Computed values

compound, symmetry, theory, result
PtTiO4, Cmmm, HSE06, unit cell volume (Z = 2) 126.2 Å³; volume per atom 10.52 Å³
La3PdAg, P-1, r2SCAN, unit cell volume (Z = 2) 290.3 Å³; volume per atom 29.03 Å³
Ba2FeNi2N2, Cmce, r2SCAN, cell volume 557.2 Å³; number of atoms in the cell 28; volume per atom 19.90 Å³
ordered Ge0.25Sn0.75O2, Pmmm, r2SCAN+D3(BJ), unit-cell volume (12 atoms) 136.1 Å³
BiCo2SbS2, P2_1, r2SCAN+rVV10, volume of the unit cell (12 atoms) 202.9 Å³
vacancy-ordered double perovskite Rb2SnBr6, Fm-3m, SevenNet-l3i5 (machine-learned potential), unit cell volume (36 atoms) 1326 Å³
CaPb2RuO6, P2_1/c, r2SCAN, volume of the conventional unit cell (Z = 2) 273.0 Å³
Os2Be2Si, I4/mmm, r2SCAN, conventional cell volume 114.1 Å³; number of atoms in the cell 10; volume per atom 11.41 Å³
K3BrI2, Imm2, PET-OMAD-S (machine-learned potential), unit cell volume (12 atoms) 671.0 Å³; volume per atom 55.92 Å³
GaAl5SbAs5, Pmm2, PBEsol, conventional cell volume (12 atoms) 286.6 Å³
Ag2CoSnS4, I-4, HSE06, volume of the conventional unit cell (16 atoms) 369.2 Å³; volume per atom 23.08 Å³
ScFe10Si2, C2/m, r2SCAN, unit cell volume 324.2 Å³; number of atoms in the cell 26; volume per atom 12.47 Å³
Sr2SnBiP2, P4mm, r2SCAN+SOC, unit cell volume (6 atoms) 178.5 Å³
FeCr2O5, Amm2, PBE+U, unit cell volume (32 atoms) 366.7 Å³
PbSnS2, Amm2, SCAN+rVV10, unit cell volume (8 atoms) 198.1 Å³
FePtF6, R-3, PBEsol, volume of the unit cell (hexagonal axes) 308.8 Å³; number of formula units Z 3